Calculated properties

At the r2SCAN+rVV10 level, R-3m Ba3P2O8(0001) on R-3c Al2O3(0001) shows a work of separation (WoS) of 1.59 J/m2, a minimum interfacial distance of 1.86 Å and a dipole-induced potential shift at the interface of -2.29 eV.
According to DFT-HSE06, Cd<sub>3</sub>S<sub>4</sub>Zn [P-43m] has a calculated minimum direct energy gap of 2.420 eV and a harmonic mean of the directional hole effective masses of 0.394 mₑ.
At the MACE-MPA-0 (machine-learned potential) level, MgNi5 [Cmmm] shows an atomic volume of 12 Å³ per atom.
At the DFT-r2SCAN level, Ge<sub>2</sub>MgSr [Pnma] shows a real dielectric function ε<sub>1</sub>(633 nm) of 8.0 and an imaginary part of the dielectric constant at a wavelength of 633 nm of 13.
According to r2SCAN+rVV10, La2GaSb [Cmcm] has a colour parameter L* of 71, a colour parameter a* of 2, a b* coordinate in CIELAB colour space of -1 and a CIELAB chroma C* of 3.
At the DFT-r2SCAN level, Ba3Ag4In2 [C2/m] shows an electron occupation of the 5p subshell per indium atom of 2.8 and an occupied In 5p band center relative to the Fermi level of -1.68 eV.
At the DFT-PBEsol level, WPtRhCo [Ama2] (1 + 1 superlattice) shows a magnetic moment per atom of 0.1 Bohr magnetons per atom.
According to TPSSh, MgTe<sub>6</sub>Zn<sub>5</sub> [P3m1] ((10-10)-plane biaxial strain: -0.8%) has a calculated minimum direct energy gap of 2.119 eV.
According to DFT-HSE06, the (11-20) face of Co<sub>2</sub>Fe<sub>2</sub>Ni [R3m] (7.4 Å thick) has an electron work function of 4.0 eV.
At the r2SCAN+rVV10 with HSE06 band edges level, a bilayer with LaOBr on top of antimonene shows a conduction-band offset (LaOBr minus antimonene) of 1.01 eV.
According to a fit to the RPA's screening (on r2SCAN's bands), Hf<sub>2</sub>N<sub>4</sub>Zr [Cmcm] has a range-separation parameter of 1.47 Å⁻¹.
According to DFT-r2SCAN, CaAu6Si2 [P4/mmm] has an elastic modulus c<sub>11</sub> of 157 GPa, an elastic modulus c<sub>12</sub> of 74.6 GPa, an elastic modulus c<sub>13</sub> of 116 GPa, an elastic modulus c<sub>33</sub> of 153 GPa, an elastic modulus c<sub>44</sub> of 40.2 GPa and an elastic modulus c<sub>66</sub> of 6.5 GPa.
At the DFT-r2SCAN level, CsCuF<sub>6</sub>Zn [P312] shows an E<sub>f</sub> of -2.3 eV per atom.
At the r2SCAN+U level, Mg<sub>2</sub>MnO<sub>6</sub>W [R3] shows a magnetic moment per atom of 0.0 Bohr magnetons per atom.
According to DFT-r2SCAN, Fe<sub>2</sub>GePd<sub>6</sub> [Fmmm] has a magnetic moment per atom of 0.9 Bohr magnetons per atom.
According to HSE06 with spin–orbit coupling, electrons in Ba5TeS4 [C2/m] has a peak thermoelectric power factor per relaxation time at 300 K of 10 ×10¹⁰ W/(m K² s), a peak thermoelectric power factor per relaxation time at 600 K of 29 ×10¹⁰ W/(m K² s) and a peak thermoelectric power factor per relaxation time at 900 K of 49 ×10¹⁰ W/(m K² s).